Computed values

Crystal	Symmetry	Method	Remark	Result
InMn3Pd4	I4/mmm, tetragonal	PBEsol	not the ground state	D(E) averaged from about 0.2 eV below to about 0.2 eV above EF 0.498 states/eV per atom; spin polarization ratio near the Fermi energy -37.17 %; max. atomic spin moment ms 3.883 Bohr magnetons; magnetocrystalline anisotropy energy (MAE, easy axis positive) -0.096 meV/atom; K_MCA (> 0 for an easy axis) -1.029 MJ/m³; atomic orbital magnetic moment (most magnetic element) 0.012 Bohr magnetons
AuPdSc	P4/mmm, tetragonal	PBEsol	-	D(E) averaged from about 0.2 eV below to about 0.2 eV above EF 0.589 states/eV per atom; Voigt–Reuss–Hill shear modulus 35.72 GPa; Young's modulus (Voigt–Reuss–Hill average) 98.79 GPa; single-crystal elastic constant C11 152.6 GPa; single-crystal elastic constant C12 142.0 GPa; single-crystal elastic constant C13 113.7 GPa